{"compound": "rock-salt MgS", "space_group": "Fm-3m", "method": "r²SCAN+D4", "ΔE (vs. P3m1 phase) [meV atom⁻¹]": -50.07}